First-principles data

1. Li2AgBiBr6 in R3, +3% biaxial strain in the (0001) plane: r²SCAN (remark: without LO-TO splitting) maximum zone-center phonon frequency (no LO-TO splitting) 209 cm⁻¹
2. Zr2Sn3S10 in P-3m1: HSE06+D3(BJ) (remark: without LO-TO splitting) maximum zone-center phonon frequency (no LO-TO splitting) 378 cm⁻¹
3. ZrMo$_3$Ga$_2$C$_2$ in P3m1, #156: GGA-PBEsol (remark: without LO-TO splitting) maximum zone-center phonon frequency (no LO-TO splitting) 656 cm⁻¹
4. Sm$_3$Sb$_5$O$_{12}$ in I$\bar{4}$3m, #217: r²SCAN (remark: without LO-TO splitting) maximum zone-center phonon frequency (no LO-TO splitting) 684 cm⁻¹
5. TiPdAu in I4mm, -1.5% biaxial strain in the (110) plane: vdW-DF-cx (remark: without LO-TO splitting) maximum zone-center phonon frequency (no LO-TO splitting) 232 cm⁻¹
6. perovskite KCuF$_3$ in I4/mcm, #140: r²SCAN (remark: without LO-TO splitting) maximum zone-center phonon frequency (no LO-TO splitting) 496 cm⁻¹
7. RbLiI2O6 in Pm: HSE (remark: without LO-TO splitting) maximum zone-center phonon frequency (no LO-TO splitting) 855 cm⁻¹
8. V2TaSn in Cmcm, -1.5% biaxial strain in the (001) plane: PET-OMat-S (machine-learned potential) (remark: without LO-TO splitting) maximum zone-center phonon frequency (no LO-TO splitting) 291 cm⁻¹